{"compound": "GeSe3TeZr", "space_group": "Cmc2_1, No. 36", "system": "mobile holes (h⁺)", "method": "r2SCAN with spin–orbit coupling", "remark": "The undoped crystal's own electrons and holes change the coefficient by 10 μV/K or more up to 10¹⁸ per cm³ at 600 K and up to 10¹⁹ at 900 K, and the second set's often at heavier doping and lower temperature too. Those values hang on the gap, and on giving electrons and holes the same relaxation time. r2SCAN usually makes a gap too narrow. HSE06 gives these bands a gap of 0.86 eV", "Seebeck coefficient at 300 K (doping 1e+18 per cm³) [μV/K]": 419, "Seebeck coefficient at 300 K (doping 1e+19 per cm³) [μV/K]": 228, "Seebeck coefficient at 300 K (doping 1e+20 per cm³) [μV/K]": 78, "Seebeck coefficient at 300 K (doping 1e+21 per cm³) [μV/K]": 16}
{"compound": "double perovskite InNbO6Sr2", "space_group": "P2_1/c, No. 14", "system": "mobile holes (h⁺)", "method": "r2SCAN with spin–orbit coupling", "Seebeck coefficient at 300 K (doping 1e+18 per cm³) [μV/K]": 740, "Seebeck coefficient at 300 K (doping 1e+19 per cm³) [μV/K]": 542, "Seebeck coefficient at 300 K (doping 1e+20 per cm³) [μV/K]": 345, "Seebeck coefficient at 300 K (doping 1e+21 per cm³) [μV/K]": 158}
{"compound": "BeSnAsP", "space_group": "I212121", "system": "electrons", "method": "HSE06 with spin–orbit coupling", "Seebeck coefficient at 300 K (doping 1e+18 per cm³) [μV/K]": -455, "Seebeck coefficient at 300 K (doping 1e+19 per cm³) [μV/K]": -261, "Seebeck coefficient at 300 K (doping 1e+20 per cm³) [μV/K]": -99, "Seebeck coefficient at 300 K (doping 1e+21 per cm³) [μV/K]": -43}
{"compound": "barium monosilicide (BaSi)", "space_group": "Cmcm, No. 63", "system": "mobile holes (h⁺)", "method": "HSE06 with spin–orbit coupling", "Seebeck coefficient at 300 K (doping 1e+18 per cm³) [μV/K]": -3, "Seebeck coefficient at 300 K (doping 1e+19 per cm³) [μV/K]": -2, "Seebeck coefficient at 300 K (doping 1e+20 per cm³) [μV/K]": -1, "Seebeck coefficient at 300 K (doping 1e+21 per cm³) [μV/K]": 12}
{"compound": "CsCuS4", "space_group": "P2_12_12_1, No. 19", "system": "conduction-band electrons", "method": "HSE06 with spin–orbit coupling", "Seebeck coefficient at 300 K (doping 1e+18 per cm³) [μV/K]": -740, "Seebeck coefficient at 300 K (doping 1e+19 per cm³) [μV/K]": -541, "Seebeck coefficient at 300 K (doping 1e+20 per cm³) [μV/K]": -342, "Seebeck coefficient at 300 K (doping 1e+21 per cm³) [μV/K]": -133}
{"compound": "Sr4LaO(BO3)3", "space_group": "Cm", "system": "electrons", "method": "HSE06 with spin–orbit coupling", "Seebeck coefficient at 300 K (doping 1e+18 per cm³) [μV/K]": -416, "Seebeck coefficient at 300 K (doping 1e+19 per cm³) [μV/K]": -225, "Seebeck coefficient at 300 K (doping 1e+20 per cm³) [μV/K]": -77, "Seebeck coefficient at 300 K (doping 1e+21 per cm³) [μV/K]": -22}
{"compound": "Pb3GeO5", "space_group": "P21", "system": "holes", "method": "HSE06 with spin–orbit coupling", "Seebeck coefficient at 300 K (doping 1e+18 per cm³) [μV/K]": 574, "Seebeck coefficient at 300 K (doping 1e+19 per cm³) [μV/K]": 378, "Seebeck coefficient at 300 K (doping 1e+20 per cm³) [μV/K]": 194, "Seebeck coefficient at 300 K (doping 1e+21 per cm³) [μV/K]": 63}
{"compound": "BGa7N8", "space_group": "Cm, No. 8", "system": "mobile holes (h⁺)", "method": "HSE06 with spin–orbit coupling", "Seebeck coefficient at 300 K (doping 1e+18 per cm³) [μV/K]": 615, "Seebeck coefficient at 300 K (doping 1e+19 per cm³) [μV/K]": 417, "Seebeck coefficient at 300 K (doping 1e+20 per cm³) [μV/K]": 226, "Seebeck coefficient at 300 K (doping 1e+21 per cm³) [μV/K]": 84}
{"compound": "CdSeTeZn", "space_group": "I2_12_12_1, No. 24", "system": "mobile holes (h⁺)", "method": "HSE06 with spin–orbit coupling", "Seebeck coefficient at 300 K (doping 1e+18 per cm³) [μV/K]": 416, "Seebeck coefficient at 300 K (doping 1e+19 per cm³) [μV/K]": 238, "Seebeck coefficient at 300 K (doping 1e+20 per cm³) [μV/K]": 112, "Seebeck coefficient at 300 K (doping 1e+21 per cm³) [μV/K]": 35}
{"compound": "HgCd2Te2Se", "space_group": "Cmc21", "system": "electrons", "method": "r2SCAN with spin–orbit coupling", "remark": "The undoped crystal's own electrons and holes change the coefficient by 10 μV/K or more up to 10¹⁸ per cm³ at 900 K, and the second set's often at heavier doping and lower temperature too. Those values hang on the gap, and on giving electrons and holes the same relaxation time. r2SCAN usually makes a gap too narrow. HSE06 gives these bands a gap of 0.78 eV", "Seebeck coefficient at 300 K (doping 1e+18 per cm³) [μV/K]": -146, "Seebeck coefficient at 300 K (doping 1e+19 per cm³) [μV/K]": -47}
{"compound": "double perovskite tricalcium tungstate", "system": "conduction-band electrons", "method": "HSE06 with spin–orbit coupling", "Seebeck coefficient at 300 K (doping 1e+18 per cm³) [μV/K]": -537, "Seebeck coefficient at 300 K (doping 1e+19 per cm³) [μV/K]": -342, "Seebeck coefficient at 300 K (doping 1e+20 per cm³) [μV/K]": -171, "Seebeck coefficient at 300 K (doping 1e+21 per cm³) [μV/K]": -82}
{"compound": "BaLa2O5Pd", "space_group": "P4/mbm, No. 127", "system": "conduction-band electrons", "method": "HSE06 with spin–orbit coupling", "Seebeck coefficient at 300 K (doping 1e+18 per cm³) [μV/K]": -783, "Seebeck coefficient at 300 K (doping 1e+19 per cm³) [μV/K]": -585, "Seebeck coefficient at 300 K (doping 1e+20 per cm³) [μV/K]": -386, "Seebeck coefficient at 300 K (doping 1e+21 per cm³) [μV/K]": -187}
{"compound": "B36CCa3Si9", "space_group": "R3m, No. 160", "system": "mobile holes (h⁺)", "method": "r2SCAN with spin–orbit coupling", "Seebeck coefficient at 300 K (doping 1e+18 per cm³) [μV/K]": 569, "Seebeck coefficient at 300 K (doping 1e+19 per cm³) [μV/K]": 372, "Seebeck coefficient at 300 K (doping 1e+20 per cm³) [μV/K]": 184, "Seebeck coefficient at 300 K (doping 1e+21 per cm³) [μV/K]": 38}
{"compound": "HfO3Sn", "space_group": "R-3, No. 148", "system": "conduction-band electrons", "method": "r2SCAN with spin–orbit coupling", "Seebeck coefficient at 300 K (doping 1e+18 per cm³) [μV/K]": -676, "Seebeck coefficient at 300 K (doping 1e+19 per cm³) [μV/K]": -478, "Seebeck coefficient at 300 K (doping 1e+20 per cm³) [μV/K]": -281, "Seebeck coefficient at 300 K (doping 1e+21 per cm³) [μV/K]": -92}
{"compound": "NbPtGa", "space_group": "F-43m", "system": "holes", "method": "r2SCAN with spin–orbit coupling", "remark": "The undoped crystal's own electrons and holes change the coefficient by 10 μV/K or more up to 10¹⁸ per cm³ at 600 K and up to 10¹⁹ at 900 K, and the second set's often at heavier doping and lower temperature too. Those values hang on the gap, and on giving electrons and holes the same relaxation time. HSE06 gives these bands a gap of 0.92 eV", "Seebeck coefficient at 300 K (doping 1e+18 per cm³) [μV/K]": 460, "Seebeck coefficient at 300 K (doping 1e+19 per cm³) [μV/K]": 278, "Seebeck coefficient at 300 K (doping 1e+20 per cm³) [μV/K]": 163, "Seebeck coefficient at 300 K (doping 1e+21 per cm³) [μV/K]": 59}
{"compound": "AuITe2", "space_group": "Pmma, No. 51", "system": "conduction-band electrons", "method": "HSE06 with spin–orbit coupling", "Seebeck coefficient at 300 K (doping 1e+18 per cm³) [μV/K]": 5, "Seebeck coefficient at 300 K (doping 1e+19 per cm³) [μV/K]": 3, "Seebeck coefficient at 300 K (doping 1e+20 per cm³) [μV/K]": -13, "Seebeck coefficient at 300 K (doping 1e+21 per cm³) [μV/K]": -35}
{"compound": "ordered GaSb0.75As0.25", "space_group": "P-43m, No. 215", "system": "mobile holes (h⁺)", "method": "r2SCAN with spin–orbit coupling", "remark": "The undoped crystal's own electrons and holes change the coefficient by 10 μV/K or more up to 10¹⁹ per cm³ at 300 K, up to 10¹⁹ at 600 K and up to 10²⁰ at 900 K, and the second set's often at heavier doping and lower temperature too. Those values, of which some even have their sign reversed, hang on the overlap, and on giving electrons and holes the same relaxation time. r2SCAN can close a real gap. HSE06 gives these bands a gap of 0.27 eV", "Seebeck coefficient at 300 K (doping 1e+18 per cm³) [μV/K]": 8, "Seebeck coefficient at 300 K (doping 1e+19 per cm³) [μV/K]": 89, "Seebeck coefficient at 300 K (doping 1e+20 per cm³) [μV/K]": 70, "Seebeck coefficient at 300 K (doping 1e+21 per cm³) [μV/K]": 26}
{"compound": "CuHoPb", "space_group": "P6_3mc, No. 186", "system": "mobile holes (h⁺)", "method": "r2SCAN with spin–orbit coupling", "remark": "The undoped crystal's own electrons and holes change the coefficient by 10 μV/K or more up to 10²⁰ per cm³ at 300 K, up to 10²⁰ at 600 K and up to 10²¹ at 900 K, and the second set's often at heavier doping and lower temperature too. Those values, of which some even have their sign reversed, hang on the overlap, and on giving electrons and holes the same relaxation time. r2SCAN can close a real gap. In the DFT code and without spin-orbit coupling, HSE06 gives these bands no gap", "Seebeck coefficient at 300 K (doping 1e+18 per cm³) [μV/K]": -15, "Seebeck coefficient at 300 K (doping 1e+19 per cm³) [μV/K]": -15, "Seebeck coefficient at 300 K (doping 1e+20 per cm³) [μV/K]": -15, "Seebeck coefficient at 300 K (doping 1e+21 per cm³) [μV/K]": 6}
{"compound": "downeyite (selenium dioxide)", "system": "mobile holes (h⁺)", "method": "r2SCAN with spin–orbit coupling", "Seebeck coefficient at 300 K (doping 1e+18 per cm³) [μV/K]": 624, "Seebeck coefficient at 300 K (doping 1e+19 per cm³) [μV/K]": 427, "Seebeck coefficient at 300 K (doping 1e+20 per cm³) [μV/K]": 235, "Seebeck coefficient at 300 K (doping 1e+21 per cm³) [μV/K]": 81}
{"compound": "ScAlSe3", "space_group": "Ama2", "system": "holes", "method": "r2SCAN with spin–orbit coupling", "Seebeck coefficient at 300 K (doping 1e+18 per cm³) [μV/K]": 472, "Seebeck coefficient at 300 K (doping 1e+19 per cm³) [μV/K]": 279, "Seebeck coefficient at 300 K (doping 1e+20 per cm³) [μV/K]": 110, "Seebeck coefficient at 300 K (doping 1e+21 per cm³) [μV/K]": 32}
{"compound": "BaGe2O7Ti", "space_group": "C2, No. 5", "system": "conduction-band electrons", "method": "HSE06 with spin–orbit coupling", "remark": "The electrons are so heavy that they may hop rather than move in bands, which the calculation assumes", "Seebeck coefficient at 300 K (doping 1e+18 per cm³) [μV/K]": -760, "Seebeck coefficient at 300 K (doping 1e+19 per cm³) [μV/K]": -561, "Seebeck coefficient at 300 K (doping 1e+20 per cm³) [μV/K]": -363, "Seebeck coefficient at 300 K (doping 1e+21 per cm³) [μV/K]": -168}
{"compound": "Nowotny–Juza AsLiMg", "system": "mobile holes (h⁺)", "method": "HSE06 with spin–orbit coupling", "Seebeck coefficient at 300 K (doping 1e+18 per cm³) [μV/K]": 513, "Seebeck coefficient at 300 K (doping 1e+19 per cm³) [μV/K]": 318, "Seebeck coefficient at 300 K (doping 1e+20 per cm³) [μV/K]": 149, "Seebeck coefficient at 300 K (doping 1e+21 per cm³) [μV/K]": 54}
{"compound": "O11Zr6", "space_group": "Pmm2, No. 25", "system": "conduction-band electrons", "method": "HSE06 with spin–orbit coupling", "Seebeck coefficient at 300 K (doping 1e+18 per cm³) [μV/K]": -590, "Seebeck coefficient at 300 K (doping 1e+19 per cm³) [μV/K]": -392, "Seebeck coefficient at 300 K (doping 1e+20 per cm³) [μV/K]": -199, "Seebeck coefficient at 300 K (doping 1e+21 per cm³) [μV/K]": -41}
{"compound": "H6Na3Rh", "space_group": "Pnma, No. 62", "system": "mobile holes (h⁺)", "method": "r2SCAN with spin–orbit coupling", "remark": "The holes are so heavy that they may hop rather than move in bands, which the calculation assumes", "Seebeck coefficient at 300 K (doping 1e+18 per cm³) [μV/K]": 820, "Seebeck coefficient at 300 K (doping 1e+19 per cm³) [μV/K]": 622, "Seebeck coefficient at 300 K (doping 1e+20 per cm³) [μV/K]": 423, "Seebeck coefficient at 300 K (doping 1e+21 per cm³) [μV/K]": 221}
{"compound": "C12H12CdCl2N2O2", "space_group": "P-1, No. 2", "system": "conduction-band electrons", "method": "r2SCAN with spin–orbit coupling", "Seebeck coefficient at 300 K (doping 1e+18 per cm³) [μV/K]": -612, "Seebeck coefficient at 300 K (doping 1e+19 per cm³) [μV/K]": -414, "Seebeck coefficient at 300 K (doping 1e+20 per cm³) [μV/K]": -223, "Seebeck coefficient at 300 K (doping 1e+21 per cm³) [μV/K]": -58}
{"compound": "InLa2O6Sc", "space_group": "P2_1/c, No. 14", "system": "mobile holes (h⁺)", "method": "HSE06 with spin–orbit coupling", "Seebeck coefficient at 300 K (doping 1e+18 per cm³) [μV/K]": 521, "Seebeck coefficient at 300 K (doping 1e+19 per cm³) [μV/K]": 326, "Seebeck coefficient at 300 K (doping 1e+20 per cm³) [μV/K]": 156}
{"compound": "ScSiTe3", "space_group": "P-31m", "system": "holes", "method": "HSE06 with spin–orbit coupling", "Seebeck coefficient at 300 K (doping 1e+18 per cm³) [μV/K]": 420, "Seebeck coefficient at 300 K (doping 1e+19 per cm³) [μV/K]": 235, "Seebeck coefficient at 300 K (doping 1e+20 per cm³) [μV/K]": 105, "Seebeck coefficient at 300 K (doping 1e+21 per cm³) [μV/K]": 26}
{"compound": "alpha-cristobalite silica", "space_group": "P4_12_12, No. 92", "system": "mobile holes (h⁺)", "method": "r2SCAN with spin–orbit coupling", "Seebeck coefficient at 300 K (doping 1e+18 per cm³) [μV/K]": 604, "Seebeck coefficient at 300 K (doping 1e+19 per cm³) [μV/K]": 407, "Seebeck coefficient at 300 K (doping 1e+20 per cm³) [μV/K]": 224, "Seebeck coefficient at 300 K (doping 1e+21 per cm³) [μV/K]": 125}
{"compound": "antiperovskite BiMg3N", "system": "conduction-band electrons", "method": "r2SCAN with spin–orbit coupling", "remark": "The undoped crystal's own electrons and holes change the coefficient by 10 μV/K or more up to 10¹⁸ per cm³ at 900 K, and the second set's often at heavier doping and lower temperature too. Those values hang on the gap, and on giving electrons and holes the same relaxation time. r2SCAN usually makes a gap too narrow. HSE06 gives these bands a gap of 0.80 eV", "Seebeck coefficient at 300 K (doping 1e+18 per cm³) [μV/K]": -397, "Seebeck coefficient at 300 K (doping 1e+19 per cm³) [μV/K]": -208, "Seebeck coefficient at 300 K (doping 1e+20 per cm³) [μV/K]": -68, "Seebeck coefficient at 300 K (doping 1e+21 per cm³) [μV/K]": -29}
{"compound": "Bi4Mg5Sr", "space_group": "P-3m1, No. 164", "system": "conduction-band electrons", "method": "HSE06 with spin–orbit coupling", "Seebeck coefficient at 300 K (doping 1e+19 per cm³) [μV/K]": -160, "Seebeck coefficient at 300 K (doping 1e+20 per cm³) [μV/K]": -125, "Seebeck coefficient at 300 K (doping 1e+21 per cm³) [μV/K]": -18}
{"compound": "BaBi2MgSr", "space_group": "Cmc2_1, No. 36", "system": "conduction-band electrons", "method": "r2SCAN with spin–orbit coupling", "remark": "The undoped crystal's own electrons and holes change the coefficient by 10 μV/K or more up to 10¹⁹ per cm³ at 600 K and up to 10¹⁹ at 900 K, and the second set's often at heavier doping and lower temperature too. Those values hang on the gap, and on giving electrons and holes the same relaxation time. r2SCAN usually makes a gap too narrow. HSE06 gives these bands a gap of 0.32 eV", "Seebeck coefficient at 300 K (doping 1e+18 per cm³) [μV/K]": -375, "Seebeck coefficient at 300 K (doping 1e+19 per cm³) [μV/K]": -188, "Seebeck coefficient at 300 K (doping 1e+20 per cm³) [μV/K]": -57}
{"compound": "PtF4", "space_group": "Fdd2", "system": "holes", "method": "r2SCAN with spin–orbit coupling", "remark": "The undoped crystal's own electrons and holes change the coefficient by 10 μV/K or more up to 10¹⁸ per cm³ at 900 K, and the second set's often at heavier doping and lower temperature too. Those values hang on the gap, and on giving electrons and holes the same relaxation time. r2SCAN usually makes a gap too narrow. HSE06 gives these bands a gap of 3.33 eV; The holes are so heavy that they may hop rather than move in bands, which the calculation assumes", "Seebeck coefficient at 300 K (doping 1e+18 per cm³) [μV/K]": 802, "Seebeck coefficient at 300 K (doping 1e+19 per cm³) [μV/K]": 604, "Seebeck coefficient at 300 K (doping 1e+20 per cm³) [μV/K]": 405, "Seebeck coefficient at 300 K (doping 1e+21 per cm³) [μV/K]": 204}